Within DFT-r2SCAN, cubic Laves phase LuAl2 is found to have a density of states within about 0.2 eV of the Fermi level of 0.533 states/eV per atom.
Within DFT-r2SCAN, Al2 Rh1 V2 (No. 139) is found to have a density of 6.27 g/cm³, a cohesive energy of 4.99 eV/atom and a states at Fermi level of 0.51 per eV per atom.
Within r²SCAN+U, Cr2 O5 V1 (No. 9) is found to have a density of 4.87 g/cm³ and an energy above competing phases of 21 meV/atom.
Within DFT-r2SCAN, CaMn2Bi2 (P-3m1) is found to have a density of 6.69 g/cm³, an energy above competing phases of -12 meV/atom and a cohesive energy of 3.04 eV/atom.
Within PBEsol+DMFT at 600 K, O3-LiFeO2 is found to have a magnetic ions' share of the states at the poorer edge of that gap of 46 %.
Ni1 Os1 Se4 (No. 14) was studied in DFT-r2SCAN, where its formation energy equals -0.29 eV per atom.
a crystal of GaP grown under hydrogen at 10^0 bar, anion share 1 and a temperature of 800 °C, with magnesium doping of 10^18.5 per cm³ was studied in VASP (PBEsol), where its log10 of the holes per cm³ equals 18.41, its acceptor level equals 0.0392 eV, its log10 of the solubility per cm³ equals 17.59 and its supersaturation equals 0.305 eV.
Within PBEsol+DMFT at 600 K with a fixed double counting, Li2Ni7 (P-31m) (double counting: fixed, kelvin: 600) is found to have a magnetic ions' share of the states at the poorer edge of the gap by DMFT, taken as 0 if there is no gap or a wide band sets it of 0.0 %.